{"formula": "Ba4Au3Zn", "sg": "Pmm2", "case": "neutral Au-on-Zn antisite, 32-atom cell", "xc": "DFT (r2SCAN)", "maximum displacement of a host atom from its unrelaxed position [Å]": 0.219}